With PET-MAD-S 1.6 (machine-learned potential), we obtain for hexagonal Ca₃Ag₃AsP₂ in P6̄, no. 174 a unit cell volume of 183.6 Å³ and a number of formula units Z of 1. Calculations on hexagonal Na₂Hg in P6/mmm, no. 191 with r2SCAN yield a unit cell volume (3 atoms) of 76.35 Å³. With HSE06+D3, we obtain for orthorhombic CuHgInTe₃ in C222₁, no. 20 a unit cell volume of 729.8 Å³, a number of atoms in the cell of 24 and a volume per atom of 30.41 Å³. Calculations on orthorhombic Rb₂Na₂TiTe₄ in C222, no. 21 with PET-MAD-S 1.6 (machine-learned potential) yield a cell volume (Z = 2) of 729.0 Å³.